Crystal  Case  Theory  Theoretical smallest direct gap [eV]
alpha-Zr2N2S  (0001) biaxial strain, ε = +1.5%  HSE06@PBE  2.677